Simulation summary

compound & space group & method & bulk modulus K [GPa] \\
\hline
La3 P2 Rh9 & P-3m1, trigonal & r2SCAN & 162 \\
HgCdSe2 & P-4m2 & r²SCAN+rVV10 & 54 \\
Cd2OS & I-42d & r²SCAN+rVV10 & 84 \\
Au1 Cl4 K2 & P4/mmm, tetragonal & HSE06 & 12 \\
Cd1 Pt5 Si1 & P4/mmm, tetragonal & SG4 & 228 \\
Ga1 La5 Te8 & I-4, tetragonal & r²SCAN+rVV10 & 50 \\
Fe8 Mn3 O16 & P2, monoclinic & r²SCAN+U & 171 \\
half-Heusler TiCoAs & F-43m, cubic & PET-OMat-S (machine-learned potential) & 155 \\
YPSe & P21/m & r2SCAN & 81 \\
ScHfSb & P4/nmm & r²SCAN+rVV10 & 97 \\
Cu1 La2 S5 Sb1 & Pnma, orthorhombic & r²SCAN+rVV10 & 66 \\
Mn2FeSn3 & Cmmm & r2SCAN & 74 \\